Computed values

We ran r²SCAN+rVV10 on zinc-blende AlSb(110) grown on cuprite Cu2O(110), lattice match 2 and found that its interfacial work of separation is 1.27 J/m2, its shortest nearest-neighbor distance across the interface is 1.79 Å and its interfacial dipole shift is 0.593 eV.
We ran r²SCAN+rVV10 on Ca3PuTe4 (P4/mmm, No. 123) and found that its ħω_p is 0.94 eV, its root-mean-square Fermi velocity is 2.36 ×10⁵ m/s, its product of resistivity and mean free path is 138 ×10⁻¹⁶ Ω m², its ħω_p,min is 0.31 eV, its plasma frequency along the direction where it is highest is 1.13 eV and its best-axis ρλ is 95.2 ×10⁻¹⁶ Ω m².
We ran r²SCAN on Fe2Pt (Pnma, No. 62) and found that its N(EF) is 0.54 per eV per atom.
We ran r²SCAN on LiAg2ScF6 (P2_1/c, No. 14) and found that its electron effective mass along a direction 4° from [100] is 0.53 m0, its electron effective mass in a direction tilted 4 degrees from the perpendicular to the ab plane is 0.54 m0 and its me* along b is 0.55 m0.
When the (100) face of inverse spinel CuGa2O4 (Imma, No. 74) is calculated with r²SCAN+U+rVV10, the surface energy γ is 1.44 J/m2.
When NpSnF6 (Fm-3m, No. 225) is calculated with r²SCAN+U, the cell volume per atom is 23.7 Å^3/atom.
We ran r²SCAN on Co6Ge5 (C2/m, No. 12) and found that its mean Bader atomic volume of cobalt is 11.0 Å^3 and its mean Bader atomic volume of germanium is 13.9 Å^3.
When a substitutionally disordered alloy of Nb0.778Ta0.222Ge2 (P6_222, No. 180) is calculated with r²SCAN, the ΔE_mix is -0.6 meV per atom, the ΔH_mix/[x(1 − x)] is -0.011 eV per shared site, the calculated density is 8.84 g/cm³ and the relative volume deviation from Vegard's law is 0.0 %.
When Y2CoPt3Ga4 (P-4m2, No. 115) is calculated with r²SCAN, the occupation n_4s per Ga atom is 1.2, the occupied Ga 4s band center relative to the Fermi level is -7.06 eV, the occupation n_4p per Ga atom is 2.3 and the occupied Ga 4p band center relative to the Fermi level is -3.43 eV.
We ran PBEsol on MgZn3Se3Te (Amm2) and found that its ΔHf is -0.72 eV per atom.
When VF3 (P2_1/c, No. 14) is calculated with r²SCAN+U, the ΔHf is -3.19 eV per atom. In the lab, VF3 (R-3c) shows a formation enthalpy of -1297 kJ/mol (298.15 K).
We ran r²SCAN on BaRu2SnO6 (P4/mmm) and found that its optical reflectivity at a wavelength of 589 nm is 20.37 %, its refractive index at 589 nm is 2.479, its Im(ñ) at 589 nm is 0.591, its refractive index at 193 nm is 1.862 and its Im(ñ) at 193 nm is 1.850.
We ran HSE06+SOC on Ag2GeO3 (Cmc2_1, No. 36) and found that its intrinsic Saa(600 K) is -482 μV/K, its intrinsic Saa(900 K) is -359 μV/K, its Seebeck coefficient along b at zero doping and T = 600 K is -928 μV/K, its Seebeck coefficient along b at zero doping and T = 900 K is -642 μV/K, its thermoelectric power of the undoped crystal parallel to the c axis at 600 K is -879 μV/K and its thermoelectric power of the undoped crystal parallel to the c axis at 900 K is -592 μV/K.
When La3BO3N2 (Pnma, No. 62) (absolute temperature 600 K) is calculated with r²SCAN, the phonon frequency below which 50% of the heat is carried is 60 cm⁻¹ and the phonon frequency below which 90% of the heat is carried is 326 cm⁻¹.
When K2Cu2Cl5 (Ima2, No. 46) is calculated with r²SCAN+U+rVV10, the mean atoms-in-molecules (AIM) charge on K is 0.87 e, the mean atoms-in-molecules (AIM) charge on Cu is 0.82 e and the mean atoms-in-molecules (AIM) charge on Cl is -0.67 e.
When KBaNbSe4 (P2_1/m, No. 11) is calculated with r²SCAN+rVV10, the mean atoms-in-molecules (AIM) charge on K is 0.84 e, the mean atoms-in-molecules (AIM) charge on Ba is 1.47 e, the mean atoms-in-molecules (AIM) charge on Nb is 1.67 e and the mean atoms-in-molecules (AIM) charge on Se is -0.99 e.